Calculated properties

Calculations on SnGePb8 [Imm2] with PBEsol yield a unit cell volume of 771.3 Å³ and a number of formula units Z of 2.

With PBEsol, we obtain for YLuSc8Ga2N12 [C2/m] a unit cell volume (48 atoms) of 546.8 Å³ and a volume per atom of 11.39 Å³.

With PBEsol, we obtain for Cs2WBr6 [Fm-3m] a unit cell volume of 1175 Å³, a number of formula units Z of 4 and a volume per atom of 32.64 Å³.

Calculations on SnSiO4 [Cmmm] with PBE+D3 yield a unit cell volume of 123.7 Å³, a number of formula units Z of 2 and a volume per atom of 10.31 Å³.

With r2SCAN, we obtain for La2Co2O3S2 [I4/mmm] a unit cell volume (18 atoms) of 287.1 Å³ and a volume per atom of 15.95 Å³.

With r²SCAN+rVV10, we obtain for Fr5NbO4F2 [Amm2] a unit cell volume of 655.7 Å³ and a number of formula units Z of 2.

Calculations on ZrCoAs [F-43m] with LDA yield a unit cell volume (Z = 4) of 187.1 Å³.

With EAM (force field), we obtain for Cu2Al5 [I4/mmm] a unit cell volume of 201.6 Å³, a number of atoms in the cell of 14 and a volume per atom of 14.40 Å³.